Calculated properties

compound	symmetry	case	functional	surface EA [eV]
layered perovskite lanthanum dititanate	P21	(100) facet, terminated by TiO2 over TiO, from the bulk band edges	r2SCAN	2.87
tetragonal strontium zirconate	-	(001) facet, terminated by SrO over ZrO2, from the bulk band edges	HSE06	-0.17
triclinic Gd2Cu(SO4)2(TeO3)2	P-1	(010) facet, terminated by O over O and GdSO2Te, from the bulk band edges	HSE06	3.94
Ca4Nb2O9	P21/c	(10-1) surface, ending in O over CaO2, from the bulk band edges	HSE06	2.86
hexagonal SrTa4O11	P6322	(10-10) facet, terminated by 2 O over 2 O and 2 Ta, from the bulk band edges	HSE06	2.74
monoclinic SrSiN2	P21/c	(100) facet, terminated by Sr over 2 N, from the bulk band edges	HSE06	-1.40
hexagonal KZnP	P63/mmc	(11-20) facet, t_film = 6.1 Å	r2SCAN	2.64
monoclinic LaTl5Te4	C2/m	(010) facet, t_film = 9.2 Å	r2SCAN	3.12
monoclinic IrP2 (iridium diphosphide)	P21/c	(010) facet, t_film = 14.5 Å	HISS	4.98
monoclinic AgInSeS	Cc	(010) facet, terminated by Ag over InSeS, from the bulk band edges	HSE06	4.93
LiO3	Imm2	(110) surface, ending in O over LiO, from the bulk band edges	HSE06	4.33
Rb3HCl2	P-3m1	(10-10) surface, 11.7 Å film	HSE06	0.86